DFT results

Within r²SCAN+rVV10, BaCdW2O8 (space group I-4m2) is found to have a volume per atom of 16.6 A^3/atom.